Computed values

| Formula | Symmetry | Method | CIE 1976 lightness | CIELAB a* | b* coordinate in CIELAB colour space | C*ab |
|---|---|---|---|---|---|---|
| TiRh2Pt | P4/mmm | r2SCAN meta-GGA | 84 | 3 | -5 | 6 |
| Sc4AlC2Sb | P-6m2 | r2SCAN meta-GGA | 76 | 0.00 | 10 | 10 |
| La5AgSn2 | I4/mmm | r2SCAN meta-GGA | 81 | -2 | 10 | 10 |
| MgPdZn | Cmcm | r2SCAN meta-GGA | 87 | 2 | 13 | 13 |
| BaIr2Al3 | Cmcm | r2SCAN meta-GGA | 73 | 4 | 1 | 4 |
| Sc3Co2Cu | P4/mmm | r2SCAN meta-GGA | 72 | 1 | -1 | 1 |
| Mg5NiAg6 | Immm | r2SCAN meta-GGA | 87 | 6 | -1 | 6 |
| Zr2IrZn16 | R3m | r2SCAN meta-GGA | 77 | 3 | 2 | 3 |
| Ca2Au2Zn3 | C2/m | r2SCAN meta-GGA | 86 | 1 | 0.00 | 1 |
| Y3PdGa12 | P4/mmm | r2SCAN meta-GGA | 86 | 0.00 | 0.00 | 0.00 |
| Sr2Pd3P3 | Immm | r2SCAN meta-GGA | 67 | 4 | 0.00 | 4 |
| TaNbMo | I4mm | r2SCAN meta-GGA | 80 | 2 | 0.00 | 2 |
| Mg8RhIn5 | I-4 | r2SCAN meta-GGA | 91 | 0.00 | 0.00 | 0.00 |
| Ca4Ni3Ga | Pmm2 | r2SCAN meta-GGA | 78 | 0.00 | 1 | 1 |
| Y6C3TeS2 | C2/m | r2SCAN meta-GGA | 64 | -2 | 4 | 5 |
| NbPdSe5 | Cmcm | r²SCAN+rVV10 | 74 | -1 | 8 | 8 |
| MgTiPtCu | F-43m | r2SCAN meta-GGA | 79 | -7 | 19 | 20 |
| Ru2ZnSi2 | P4/mbm | r2SCAN meta-GGA | 71 | 2 | 1 | 3 |
| LaMgZnAl | F-43m | r2SCAN meta-GGA | 82 | 0.00 | -4 | 4 |
| Ir2Al8Ge | C2/m | r2SCAN meta-GGA | 79 | 0.00 | -3 | 3 |
| SrPdZn4 | Pmma | r2SCAN meta-GGA | 85 | 3 | 8 | 8 |
| CaAg3Au2 | C2/m | r2SCAN meta-GGA | 89 | -1 | 8 | 8 |
| Pt2AgSi4 | R-3m | r2SCAN meta-GGA | 76 | 0.00 | 9 | 9 |
| NiPdAg | P4/nmm | r2SCAN meta-GGA | 84 | 0.00 | 2 | 2 |
| MnCoAl2 | P4/mmm | r2SCAN meta-GGA | 73 | 1 | 1 | 2 |
| Y8RhGe3Te4 | R-3m | r²SCAN+rVV10 | 67 | 5 | 0.00 | 5 |
| Ba4Pd3Ga | Pmm2 | r2SCAN meta-GGA | 72 | 1 | 1 | 2 |
| Y3Ni2Zn9 | Immm | r2SCAN meta-GGA | 80 | 3 | 1 | 3 |
| Sr3Zn2In4 | C2/m | r2SCAN meta-GGA | 79 | 1 | 4 | 4 |
| Ba2Sr4As3O2 | I4/mmm | r²SCAN+rVV10 | 48 | 2 | -14 | 14 |
| NiPd3Cu4 | P4/mmm | r2SCAN meta-GGA | 83 | 1 | 4 | 4 |
| VS2 | P63mc | r²SCAN+rVV10 | 72 | -3 | 15 | 15 |